DFT results

With MACE-MPA-0 (machine-learned potential), we obtain for Al1 Ba2 Nb1 O6 [#225] a unit-cell volume (40 atoms) of 522.1 Å³ and a volume per atom of 13.05 Å³. With r2SCAN, we obtain for La3PdCu3 [Imm2] a unit-cell volume of 334.3 Å³ and a number of atoms in the cell of 14. With r2SCAN, we obtain for Ca2TiRuO6 [P21/c] a unit-cell volume of 224.8 Å³ and a number of atoms in the cell of 20. With r2SCAN, we obtain for In2 Ir3 S2 [#166] a unit-cell volume (hexagonal axes) of 378.8 Å³ and a number of atoms in the cell of 21.